{"compound": "Cu5ZnSi", "space_group": "Cmcm, orthorhombic", "method": "r2SCAN", "energy above hull (E_hull) [meV/atom]": 62, "cohesive energy [eV/atom]": 3.69, "total DOS at the Fermi energy [per eV per atom]": 0.20, "Sommerfeld constant without mass enhancement [mJ/(mol K²)]": 3.22, "density [g/cm3]": 7.90}
{"compound": "YScB4", "space_group": "Immm, orthorhombic", "method": "r2SCAN", "energy above hull (E_hull) [meV/atom]": 42, "cohesive energy [eV/atom]": 6.21, "total DOS at the Fermi energy [per eV per atom]": 0.29, "Sommerfeld constant without mass enhancement [mJ/(mol K²)]": 4.14, "density [g/cm3]": 4.40}
{"compound": "Cu2AuGe", "space_group": "Pmma, orthorhombic", "method": "PET-MAD, harmonic, at constant volume, on a structure that the potential relaxed and DFT didn't", "harmonic heat capacity at 298 K by a learned potential [J/(mol K)]": 95.2}
{"compound": "AgHg2GaS4", "space_group": "I-42m, tetragonal", "method": "r2SCAN", "50 K vibrational entropy [J/(mol K)]": 75.2, "100 K vibrational entropy [J/(mol K)]": 143.2, "200 K vibrational entropy [J/(mol K)]": 246.4, "298 K vibrational entropy [J/(mol K)]": 317.6, "600 K vibrational entropy [J/(mol K)]": 452.0, "1000 K vibrational entropy [J/(mol K)]": 552.8}